Calculated properties

Q: What does DFT-r2SCAN give for a (210)-oriented orthorhombic TaIrSi surface (Pnma) (Si termination above Ta)?
A: The work function is 4.74 eV.